Within DFT-r2SCAN, orthorhombic BiHf in Cmcm, no. 63 is found to have a N(E_F) with SOC of 0.51 per eV per atom.
Within DFT-r2SCAN, monoclinic InS8Ta5 in C2/m, no. 12 is found to have a N(E_F) with SOC of 0.45 per eV per atom.
Within DFT-r2SCAN, trigonal Ga2Pt2SrY in P-3m1, no. 164 is found to have a N(E_F) with SOC of 0.44 per eV per atom.
cubic Rh4Sn4Sr3 in I-43m, no. 217 was studied in DFT-r2SCAN, where its N(E_F) with SOC equals 0.45 per eV per atom.
cubic Bi6Ca4Rh7 in Im-3m, no. 229 was studied in DFT-r2SCAN, where its N(E_F) with SOC equals 0.37 per eV per atom.
Within DFT-r2SCAN, orthorhombic PtRhY2 in Amm2, no. 38 is found to have a N(E_F) with SOC of 0.51 per eV per atom and a SOC-corrected cohesive energy of 5.71 eV atom⁻¹.
monoclinic BiPSn in C2/m, no. 12 was studied in r2SCAN+rVV10, where its N(E_F) with SOC equals 0.38 per eV per atom.
monoclinic CaO8Ta4 in Cm, no. 8 was studied in DFT-r2SCAN, where its N(E_F) with SOC equals 0.12 per eV per atom and its SOC-corrected cohesive energy equals 7.18 eV atom⁻¹.
Within DFT-r2SCAN, FePt2Au in P4/mmm is found to have a N(E_F) with SOC of 0.47 per eV per atom.
Within DFT-r2SCAN, orthorhombic ordered Hg0.25Cd0.75O in Pmn21, no. 31 is found to have a N(E_F) with SOC of 0.003 per eV per atom.
tetragonal GePd5Sn in P4/mmm, no. 123 was studied in DFT-r2SCAN, where its N(E_F) with SOC equals 0.16 per eV per atom.
cubic CrMn4Ta in F-43m, no. 216 was studied in DFT-r2SCAN, where its N(E_F) with SOC equals 0.62 per eV per atom and its SOC-corrected cohesive energy equals 3.88 eV atom⁻¹.
Within DFT-r2SCAN, tetragonal RhTa2Zr2 in I4/mmm, no. 139 is found to have a N(E_F) with SOC of 0.99 per eV per atom and a SOC-corrected cohesive energy of 6.62 eV atom⁻¹.
Within DFT-r2SCAN, monoclinic FeGe2Hf2 in C2/m, no. 12 is found to have a N(E_F) with SOC of 0.40 per eV per atom.
Within DFT-r2SCAN, tetragonal HfPd12Y3 in P4/mmm, no. 123 is found to have a N(E_F) with SOC of 0.26 per eV per atom.
Within DFT-r2SCAN, tetragonal Au5GaMg4 in P4/mmm, no. 123 is found to have a N(E_F) with SOC of 0.30 per eV per atom.
Within DFT-r2SCAN, trigonal Al2Au3Hf2Ni in P3m1, no. 156 is found to have a N(E_F) with SOC of 0.40 per eV per atom.
trigonal Ba3Bi6In2Sn in P-3m1, no. 164 was studied in r2SCAN+rVV10, where its N(E_F) with SOC equals 0.50 per eV per atom.
hexagonal Ge2LaPt3 in P63/mmc, no. 194 was studied in DFT-r2SCAN, where its N(E_F) with SOC equals 0.48 per eV per atom.
Within DFT-r2SCAN, tetragonal AuLa2Pt3Sb4 in P-4m2, no. 115 is found to have a N(E_F) with SOC of 0.28 per eV per atom.
trigonal F9K3Na2Tl in P-3m1, no. 164 was studied in DFT-r2SCAN, where its N(E_F) with SOC equals 0.70 per eV per atom.
Within DFT-r2SCAN, monoclinic C3Ga3Ta4W2 in C2/c, no. 15 is found to have a N(E_F) with SOC of 0.36 per eV per atom.
monoclinic Ir2La5 in C2/c, no. 15 was studied in DFT-r2SCAN, where its N(E_F) with SOC equals 1.00 per eV per atom and its SOC-corrected cohesive energy equals 5.17 eV atom⁻¹.
Within r2SCAN+rVV10, rhombohedral GeSe3Te3Y8 in R-3m, no. 166 is found to have a N(E_F) with SOC of 0.45 per eV per atom.